First-principles data

Ni2CoSi3P6 (No. 5) was studied in vdW-DF2, where its unit-cell volume equals 435.4 Å³, its number of formula units Z equals 2 and its volume per atom equals 18.14 Å³. CaCdGe (P-62m) was studied in PET-OMAD-S (machine-learned potential), where its unit cell volume (9 atoms) equals 200.6 Å³. Y2SbO5 (P-1) was studied in r2SCAN+rVV10, where its cell volume V equals 874.2 Å³, its number of formula units Z equals 8 and its volume per atom equals 13.66 Å³. Within PET-MAD-S 1.6 (machine-learned potential), AuRhLa3 (No. 63) is found to have a cell volume (Z = 4) of 583.1 Å³. Within GGA-PBE, SnC3O8 (C2/m) is found to have a conventional cell volume of 274.0 Å³ and a number of formula units Z of 2. 2H-ScCuO2 (No. 194) was studied in SevenNet-l3i5+D3(BJ) (machine-learned potential), where its volume of the unit cell (Z = 2) equals 101.6 Å³ and its volume per atom equals 12.70 Å³. Within PET-OMAD-S (machine-learned potential), Mo4Ti8CN3 (No. 164) is found to have a volume of the unit cell of 205.7 Å³, a number of formula units Z of 1 and a volume per atom of 12.85 Å³. Within r²SCAN, hcp Pb (No. 194) is found to have a unit cell volume of 61.65 Å³ and a number of atoms in the cell of 2. Within HSE, 1T-VSe2 (P-3m1) is found to have a volume of the unit cell of 70.23 Å³ and a number of atoms in the cell of 3. Within GGA-PBEsol, Rb2KNaS6 (Cm) is found to have a unit cell volume of 525.4 Å³ and a number of formula units Z of 2. Hf3PO (No. 63) was studied in HSE, where its unit cell volume equals 307.7 Å³, its number of formula units Z equals 4 and its volume per atom equals 15.39 Å³. cubic perovskite PbCsI3 was studied in r²SCAN, where its unit cell volume equals 255.8 Å³ and its number of atoms in the cell equals 5. Ga5Cu3Ru (No. 119) was studied in PET-OMat-S (machine-learned potential), where its volume of the conventional unit cell (18 atoms) equals 289.9 Å³. Within PET-OMat-S (machine-learned potential), Ga3NP2 (No. 156) is found to have a unit cell volume (6 atoms) of 106.5 Å³ and a volume per atom of 17.75 Å³. Mg6CaBa2Sb6 (No. 162) was studied in r²SCAN, where its unit-cell volume (15 atoms) equals 470.0 Å³. Within r2SCAN+rVV10, PdCeI6 (No. 162) is found to have a volume of the unit cell (8 atoms) of 313.6 Å³.